Simulation summary

## Au₃AsS₃ (R3c), at 600 kelvin
r2SCAN meta-GGA results
lattice contribution to the thermal conductivity: 0.42 W/m·K
lattice thermal conductivity without isotope scattering: 0.42 W/m·K
lattice thermal conductivity at a grain size of 100 nm: 0.39 W/m·K
lattice thermal diffusivity (D_lat): 0.23 mm²/s
constant-volume volumetric heat capacity ρc_v: 1.82 MJ/(m³ K)
anharmonic phonon linewidth as a percentage of phonon frequency (weighted by heat capacity): 4.2

## CoTiTeO₆ (P-31c), at 300 kelvin
r²SCAN+U results
lattice contribution to the thermal conductivity: 6.6 W/m·K
lattice thermal conductivity without isotope scattering: 6.6 W/m·K
lattice thermal conductivity at a grain size of 100 nm: 4.5 W/m·K
lattice thermal diffusivity (D_lat): 2.4 mm²/s
constant-volume volumetric heat capacity ρc_v: 2.72 MJ/(m³ K)
anharmonic phonon linewidth as a percentage of phonon frequency (weighted by heat capacity): 1.9

## AlSbO₄ (Cmmm), at 600 kelvin
r2SCAN meta-GGA results
lattice thermal conductivity (κl) along [100]: 19 W/m·K
lattice thermal conductivity along the b axis: 12 W/m·K
κL along c: 24 W/m·K

## SrLaFeSnO6 (Pc), at 300 K
r²SCAN+U results
lattice thermal conductivity (κl) along [100]: 4.3 W/m·K
lattice thermal conductivity along the b axis: 3.8 W/m·K
κL along c: 4.3 W/m·K

## vanadium carbide V₈C₇ (P4₃32), at 600 kelvin
r2SCAN meta-GGA results
remark: metallic, and in good metals electrons carry most of the heat; the lattice part leaves out scattering by electrons, so may be too high
lattice contribution to the thermal conductivity: 14 W/m·K
lattice thermal conductivity without isotope scattering: 14 W/m·K
lattice thermal conductivity at a grain size of 100 nm: 8.3 W/m·K
lattice thermal diffusivity (D_lat): 3.5 mm²/s
constant-volume volumetric heat capacity ρc_v: 3.89 MJ/(m³ K)
anharmonic phonon linewidth as a percentage of phonon frequency (weighted by heat capacity): 0.99

## YMgScS4 (Imma), at 300 K
r2SCAN meta-GGA results
lattice contribution to the thermal conductivity: 8.4 W/m·K
lattice thermal conductivity without isotope scattering: 8.5 W/m·K
lattice thermal conductivity at a grain size of 100 nm: 4.3 W/m·K
lattice thermal diffusivity (D_lat): 5.2 mm²/s
constant-volume volumetric heat capacity ρc_v: 1.62 MJ/(m³ K)
anharmonic phonon linewidth as a percentage of phonon frequency (weighted by heat capacity): 1.1

## MgZnO2 (P3m1), at 300 K
r2SCAN meta-GGA results
lattice contribution to the thermal conductivity: 9.7 W/m·K
lattice thermal conductivity without isotope scattering: 9.9 W/m·K
lattice thermal conductivity at a grain size of 100 nm: 7.5 W/m·K
lattice thermal diffusivity (D_lat): 3.2 mm²/s
constant-volume volumetric heat capacity ρc_v: 3.03 MJ/(m³ K)
anharmonic phonon linewidth as a percentage of phonon frequency (weighted by heat capacity): 2.7

## strontium manganese titanium oxide Sr₂MnTiO₆ (P4/mmm), at 300 kelvin
r²SCAN+U results
lattice thermal conductivity (κl) along [100]: 6.9 W/m·K
lattice thermal conductivity along the b axis: 6.9 W/m·K
κL along c: 8.8 W/m·K

## strontium beryllium oxide SrBe₃O₄ (P-62c), at 600 kelvin
r2SCAN meta-GGA results
lattice thermal conductivity (κl) along [100]: 5.7 W/m·K
lattice thermal conductivity along the b axis: 5.7 W/m·K
κL along c: 4.8 W/m·K

## Ag2BeSnSe4 (I-4), at 300 K
r²SCAN+rVV10 results
lattice thermal conductivity (κl) along [100]: 0.77 W/m·K
lattice thermal conductivity along the b axis: 0.77 W/m·K
κL along c: 0.56 W/m·K

## Na₂Fe₂OSe₂ (I4/mmm), at 300 kelvin
r2SCAN meta-GGA results
lattice contribution to the thermal conductivity: 3.2 W/m·K
lattice thermal conductivity without isotope scattering: 3.2 W/m·K
lattice thermal conductivity at a grain size of 100 nm: 2.5 W/m·K
lattice thermal diffusivity (D_lat): 1.4 mm²/s
constant-volume volumetric heat capacity ρc_v: 2.21 MJ/(m³ K)
anharmonic phonon linewidth as a percentage of phonon frequency (weighted by heat capacity): 2.5

## tetragonal LiBO₂, at 600 kelvin
r2SCAN meta-GGA results
lattice thermal conductivity (κl) along [100]: 15 W/m·K
lattice thermal conductivity along the b axis: 15 W/m·K
κL along c: 16 W/m·K